DFT results

Sr2BiGaO6 [I4/m, #87] was studied in r2SCAN + spin-orbit coupling (remark: The undoped crystal's own electrons and holes change the coefficient by 10 μV/K or more up to 10¹⁹ per cm³ at 900 K, and the second set's often at heavier doping and lower temperature too. Those values hang on the gap, and on giving electrons and holes the same relaxation time. r2SCAN usually makes a gap too narrow. HSE06 gives these bands a gap of 1.80 eV), where its undoped Seebeck coefficient (a, 600 K) equals -673 μV/K, its undoped Seebeck coefficient (a, 900 K) equals -457 μV/K, its undoped Seebeck coefficient (c, 600 K) equals -474 μV/K and its undoped Seebeck coefficient (c, 900 K) equals -334 μV/K.

Within r2SCAN+rVV10, Cs2(SeH)I [P21/m, #11] is found to have a field gradient Vzz (I) of 3.27 ×10²¹ V/m², a field gradient's asymmetry (I) of 0.00, a quadrupole coupling size (I) of 54.3 MHz and a highest NQR line (I) of 16.3 MHz.

Zr3NiRh2Ga3 [P-62m, #189] was studied in r²SCAN, where its elastic constant (C11) equals 246 GPa, its elastic constant (C12) equals 102 GPa, its elastic constant (C13) equals 139 GPa, its elastic constant (C33) equals 188 GPa and its elastic constant (C44) equals 84.2 GPa.

Within r²SCAN, Sr2Mn2OSe2F2 [I4/mmm] is found to have a bulk over shear modulus of 1.84, a longitudinal sound speed of 4.84 km/s, a transverse sound speed of 2.72 km/s, a mean sound speed of 3.02 km/s, a Debye temperature of 344 K and a minimum lattice thermal conductivity of 0.83 W/(m K).

Within r2SCAN+U, KPuSnCl6 [P42nm, #102] is found to have a sizes of spin moments (with spin-orbit coupling, Pu) of 4.56 μB and a net spin moment (with spin-orbit coupling) of 4.85 μB per formula unit.

Ba2AuAs [Fm-3m] was studied in r2SCAN + spin-orbit coupling (remark: The undoped crystal's own electrons and holes change the coefficient by 10 μV/K or more up to 10¹⁸ per cm³ at 600 K and up to 10¹⁹ at 900 K, and the second set's often at heavier doping and lower temperature too. Those values hang on the gap, and on giving electrons and holes the same relaxation time. r2SCAN usually makes a gap too narrow. HSE06 gives these bands a gap of 0.86 eV), where its undoped conductivity over relaxation time (600 K) equals 0.013 ×10¹⁸ per Ω m s and its undoped conductivity over relaxation time (900 K) equals 0.28 ×10¹⁸ per Ω m s.

Ti4CrMnInAl [R3m, #160] was studied in r²SCAN, where its largest atomic moment equals 3.61 μB, its magnetisation equals 0.07 T and its size of the spin polarisation at Fermi level equals 76 %.

Within r2SCAN+rVV10, Ga2S3 [C2/m] is found to have a mean electron effective mass of 0.30 electron masses.

orthorhombic SrNbO3 was studied in r²SCAN, where its density equals 5.80 g/cm³.

Within r²SCAN, Sc3Zn3In2 [Cmcm, #63] is found to have a states at the Fermi level per eV per atom of its element (Sc 3d) of 1.29, a states at the Fermi level per eV per atom of its element (Zn 3d) of 0.017, a states at the Fermi level per eV per atom of its element (In 5s) of 0.020 and a states at the Fermi level per eV per atom of its element (In 5p) of 0.33.

Ba3CaMo2O9 [C2, #5] was studied in r2SCAN+U, where its bulk modulus equals 118 GPa.

SrPtAl [P4/nmm, #129] was studied in r²SCAN, where its field gradient Vzz (Sr) equals 1.99 ×10²¹ V/m², its field gradient's asymmetry (Sr) equals 0.00, its quadrupole coupling size (Sr) equals 14.6 MHz, its highest NQR line (Sr) equals 2.44 MHz, its field gradient Vzz (Al) equals -0.43 ×10²¹ V/m² and its field gradient's asymmetry (Al) equals 0.00.

Within r²SCAN, TaMo3 [Cmmm, #65] is found to have a nearest neighbours (Mo–Mo) of 2.73 Å and a nearest neighbours (Ta–Mo) of 2.76 Å.

C15H10F3NO2 [P21, #4] was studied in r2SCAN+rVV10, where its formation energy equals -0.30 eV per atom.

CdZn2SSe2 [Imm2, #44] was studied in PBEsol, where its volume equals 23.0 Å³ per atom.

Within r²SCAN, ThUC2 [R-3m, #166] is found to have a volume of 16.9 Å³ per atom.

Ca2RuAl3 [P63/mmc, #194] was studied in r²SCAN, where its interband ε2 (3 eV) equals 13 and its interband ε2 (5 eV) equals 5.0.

Within r2SCAN+U, Na3Fe3(PO4)4 [C2/c, #15] is found to have a nearest neighbours (P–O) of 1.50 Å, a nearest neighbours (Fe–O) of 1.94 Å and a nearest neighbours (Na–O) of 2.31 Å.

Pm-3m YAg(100) on P4/nmm PrOBr(001) was studied in r2SCAN+rVV10, where its shortest distance across equals 2.88 Å and its interface dipole equals -0.02 eV.

Within HSE06, Ca2YPaO6 [R3, #146] is found to have a theoretical least direct gap of 5.50 eV, a theoretical band gap with spin-orbit coupling of 5.21 eV and a theoretical least direct gap with spin-orbit coupling of 5.28 eV.

BaW3O9 [Pmma, #51] was studied in r2SCAN+U, where its states at the Fermi level equals 0.095 per eV per atom.

Within PET-OMAD-S (machine-learned potential), Hg3Se2Te [P3m1, #156] (keeping the Cd3Se2Te lattice) is found to have a lowest optical phonon at the zone centre (negative if imaginary) of 11.40 cm⁻¹.

Pt2TiAl [I4/mmm, #139] was studied in r²SCAN, where its colour CIELAB (L*) equals 74, its colour CIELAB (a*) equals 3, its colour CIELAB (b*) equals -1 and its colour CIELAB (C*) equals 3.

LaLu5IrSe2 [Amm2, #38] was studied in PBEsol, where its lattice constant a equals 3.788 Å, its lattice constant b equals 14.28 Å, its lattice constant c equals 7.697 Å, its density equals 10.88 g/cm³ and its mean distance to the nearest neighbour equals 2.855 Å.